a learned potential, harmonic, on a structure that the potential relaxed and DFT didn't gives rhombohedral zirconium vanadium hydride (ZrV2H3) (R-3m) (element: H) a first phononic band gap edge ratio from a machine-learned interatomic potential (upper/lower, 1 when there is no gap) of 3.59, a vibrational zero-point energy calculated with a machine learning force field of 138.9 meV/atom, a S_vib (298 K, MLIP) of 86.4 J/(mol K), a H phonon band center (MLIP) of 1287 cm^-1 and an rms displacement of H along one axis at 298 K from a machine-learned potential of 0.128 Å. PBEsol, quasi-harmonic to first order, at constant pressure, with the electrons' part, if any gives Ru3Sn7 (Im-3m) a PBEsol specific heat at constant pressure at 300 K of 246 J/(mol K). DFT (PBEsol) predicts that tetragonal AlBAs2 (P-4m2) has a lowest q = 0 optical phonon frequency ν_opt (minus sign if imaginary) of 116.9 cm^-1, an isotropically averaged linear thermal expansion coefficient (TEC) at 300 K of 4.607 ppm/K, an α⊥c(300 K) of 4.600 ppm/K, a linear thermal expansion coefficient parallel to the c axis at 300 K of 4.622 ppm/K, a Grüneisen parameter at 300 K of 0.701 and a Cp at 300 K of 81.80 J/(mol K). PET-OMAD-S (machine-learned potential) gives tetragonal intermetallic Al2Mo (P4/mmm) an isotropically averaged linear thermal expansion coefficient (TEC) at 300 K of 4.422 ppm/K, a Grüneisen parameter at 300 K of 0.722, a Cp at 300 K of 66.72 J/(mol K) and an absolute entropy at 298.15 K of 77.49 J/(mol K). Experimentally, Al2Mo (phase not stated) has a linear thermal expansion coefficient of 10.1 10⁻⁶/K. r²SCAN, harmonic predicts that Mg2Ti3B2O4 (P-6m2) has a band-edge frequency ratio f_upper/f_lower of the first phononic bandgap calculated with r2SCAN (1 if no gap exists) of 1, a zero-point energy (r2SCAN) of 82.3 meV/atom and a r²SCAN-calculated S_vib at 298 K of 139 J/(mol K). DFT (PBEsol) predicts that CsCl-type MgAg has an isotropically averaged linear thermal expansion coefficient (TEC) at 300 K of 20.48 ppm/K, a Grüneisen parameter at 300 K of 2.018, a Cp at 300 K of 49.40 J/(mol K) and an absolute entropy at 298.15 K of 75.60 J/(mol K). Measurements on it find a linear thermal expansion coefficient of 21 10⁻⁶/K (293 K) and a heat capacity of 50.2 J/(mol K) (298 K). PET-OMAD-S (machine-learned potential) predicts that hexagonal intermetallic NiAl3 (P-6m2) has a lowest q = 0 optical phonon frequency ν_opt (minus sign if imaginary) of 111.3 cm^-1, an isotropically averaged linear thermal expansion coefficient (TEC) at 300 K of 22.64 ppm/K, an α⊥c(300 K) of 28.05 ppm/K, a linear thermal expansion coefficient parallel to the c axis at 300 K of 11.81 ppm/K, a Grüneisen parameter at 300 K of 2.794 and a Cp at 300 K of 94.64 J/(mol K). DFT (PBEsol) gives AuSb2 (Pa-3) (at 2 GPa) a lowest q = 0 optical phonon frequency ν_opt (minus sign if imaginary) of 38.60 cm^-1, an isotropically averaged linear thermal expansion coefficient (TEC) at 300 K of 8.145 ppm/K, a Grüneisen parameter at 300 K of 1.417, a Cp at 300 K of 74.34 J/(mol K) and an absolute entropy at 298.15 K of 131.88 J/(mol K). Experimentally, AuSb2 (Pa-3) at ambient pressure has a heat capacity of 18.5 cal/(mol K) (298 K) and a standard entropy of 119.3 J/(mol K) (298 K). a learned potential, harmonic, on a structure that the potential relaxed and DFT didn't predicts that tetragonal Ho5O5Br3Cl2 (P4/n) has a first phononic band gap edge ratio from a machine-learned interatomic potential (upper/lower, 1 when there is no gap) of 1.65, a vibrational zero-point energy calculated with a machine learning force field of 44.5 meV/atom and a S_vib (298 K, MLIP) of 459 J/(mol K). a learned potential, harmonic, at constant volume, on a structure that the potential relaxed and DFT didn't predicts that CsErZnTe3 (Cmcm) (element: Cs) has a lattice specific heat Cv at 298 K (harmonic phonons, ML potential) of 146.4 J/(mol K). DFT (PBEsol) predicts that cubic Mg3BPb (Pm-3m) has a lowest q = 0 optical phonon frequency ν_opt (minus sign if imaginary) of 91.66 cm^-1, an isotropically averaged linear thermal expansion coefficient (TEC) at 300 K of 16.42 ppm/K, a Grüneisen parameter at 300 K of 1.421, a Cp at 300 K of 115.00 J/(mol K) and an absolute entropy at 298.15 K of 167.25 J/(mol K). PET-OMAD-S (machine-learned potential) gives B2 ScRu (Pm-3m) an isotropically averaged linear thermal expansion coefficient (TEC) at 300 K of 8.966 ppm/K, a Grüneisen parameter at 300 K of 1.550, a Cp at 300 K of 47.28 J/(mol K) and an absolute entropy at 298.15 K of 62.30 J/(mol K). a learned potential, harmonic, on a structure that the potential relaxed and DFT didn't gives hexagonal barium calcium bismuth hydride (BaCaBiH) (P-6m2) (element: Ba) a first phononic band gap edge ratio from a machine-learned interatomic potential (upper/lower, 1 when there is no gap) of 1.25, a vibrational zero-point energy calculated with a machine learning force field of 45.7 meV/atom, a S_vib (298 K, MLIP) of 144.8 J/(mol K), a Ba phonon band center (MLIP) of 72 cm^-1 and an rms displacement of Ba along one axis at 298 K from a machine-learned potential of 0.122 Å. DFT (PBEsol) gives trigonal indium aluminum phosphide (In3AlP4) (P3m1) an absolute entropy at 298.15 K of 238.24 J/(mol K). DFT (PBEsol) predicts that defect chalcopyrite ZnGa2S4 (I-4) has a lowest q = 0 optical phonon frequency ν_opt (minus sign if imaginary) of 104.2 cm^-1, an isotropically averaged linear thermal expansion coefficient (TEC) at 300 K of 7.875 ppm/K, a Grüneisen parameter at 300 K of 0.631, a Cp at 300 K of 156.59 J/(mol K) and an absolute entropy at 298.15 K of 198.80 J/(mol K). Experiment gives ZnGa2S4 (phase not stated) a heat capacity of 164.6 J/(mol K) (300 K, smoothed values). PET-OMAD-S (machine-learned potential) predicts that cubic strontium boride (SrB6) (Pm-3m) has a lowest q = 0 optical phonon frequency ν_opt (minus sign if imaginary) of 209.1 cm^-1, an isotropically averaged linear thermal expansion coefficient (TEC) at 300 K of 5.518 ppm/K, a Grüneisen parameter at 300 K of 0.995, a Cp at 300 K of 97.37 J/(mol K) and an absolute entropy at 298.15 K of 78.26 J/(mol K). Experimentally, SrB6 (Pm-3m) has a linear thermal expansion coefficient of 6.7 10⁻⁶/K (CaB6 type).